rev-vdW-DF2 predicts that trigonal MgRh$_{2}$O$_{6}$ [P$\bar{3}$1m] has a cell volume of 95.84 Å³ and a number of formula units Z of 1.
DFT-r2SCAN predicts that Ca2AgAuAs2 [P-6m2] has a cell volume (6 atoms) of 134.5 Å³.
MACE-MPA-0 (machine-learned potential) gives PbZn3Se2Te2 [Pm] a cell volume (8 atoms) of 240.0 Å³ and a volume per atom of 30.00 Å³.
DFT-r2SCAN gives orthorhombic CdSbP [I2$_{1}$2$_{1}$2$_{1}$] a cell volume (Z = 4) of 319.7 Å³.
DFT-r2SCAN gives Li6Rh2Sn [P6/mmm] a cell volume (9 atoms) of 130.3 Å³.
optB86b-vdW predicts that MnGa4 [Im-3m] has a cell volume (10 atoms) of 172.4 Å³.
mBEEF predicts that cubic Nb$_{6}$AlPb [Pm$\bar{3}$] has a cell volume of 143.0 Å³, a number of atoms in the cell of 8 and a volume per atom of 17.88 Å³.
PET-MAD-S 1.6 (machine-learned potential) predicts that trigonal Ga$_{3}$NAs$_{2}$ [P3m1] has a cell volume of 225.4 Å³, a number of atoms in the cell of 12 and a volume per atom of 18.78 Å³.
DFT-HSE06 gives ScIn3N4 [P-43m] a cell volume of 121.5 Å³ and a number of atoms in the cell of 8.
DFT-r2SCAN predicts that Ta9Mo2Tc9 [Pmmm] has a cell volume of 318.2 Å³, a number of formula units Z of 1 and a volume per atom of 15.91 Å³.
MACE-MPA-0 (machine-learned potential) predicts that In2Ga3Ge [Pm] (remark: doubtful) has a cell volume (Z = 1) of 131.0 Å³ and a volume per atom of 21.83 Å³.
PBE+D3 gives rhombohedral AuSn [R$\bar{3}$m] a cell volume (hexagonal axes, 6 atoms) of 134.9 Å³ and a volume per atom of 22.48 Å³.
r2SCAN+rVV10 predicts that monoclinic zirconium(III) chloride [C2/m] has a cell volume of 407.7 Å³ and a number of atoms in the cell of 16.
DFT-HSE06 gives monoclinic wolframite scandium orthoniobate a cell volume of 138.7 Å³ and a number of atoms in the cell of 12.
DFT-r2SCAN gives orthorhombic Ni$_{6}$GaAl$_{5}$ [Cmmm] a cell volume of 282.2 Å³ and a number of formula units Z of 2.
SCAN predicts that B1 vanadium(IV) carbide has a cell volume (Z = 4) of 71.16 Å³.
PET-OMAD-S (machine-learned potential) gives monoclinic PbSi$_{2}$CGe$_{2}$ [Cm] a cell volume of 232.1 Å³ and a number of formula units Z of 2.
DFT-PBEsol gives Mg2SSe [I-42d] a cell volume (16 atoms) of 388.2 Å³ and a volume per atom of 24.27 Å³.
r2SCAN+rVV10 gives orthorhombic cesium dichloroiodate [Pbcn] a cell volume of 605.8 Å³ and a number of formula units Z of 4.
DFT-HSE06 gives GeSiTe3 [C2] a cell volume (Z = 4) of 729.2 Å³ and a volume per atom of 36.46 Å³.
SevenNet-l3i5 (machine-learned potential) predicts that rhombohedral BiRuAl$_{2}$O$_{6}$ [R3] has a cell volume (hexagonal axes, 30 atoms) of 320.2 Å³ and a volume per atom of 10.67 Å³.
DFT-r2SCAN predicts that monoclinic La$_{4}$N$_{2}$S$_{3}$ [C2/c] has a cell volume (36 atoms) of 855.7 Å³.
PET-OMAD-S (machine-learned potential) predicts that trigonal MgCdZn$_{4}$S$_{6}$ [P3m1] has a cell volume of 247.7 Å³ and a number of formula units Z of 1.
vdW-DF-cx gives AlAuIn₂Sb₄ [#115] a cell volume of 260.7 Å³, a number of atoms in the cell of 8 and a volume per atom of 32.59 Å³.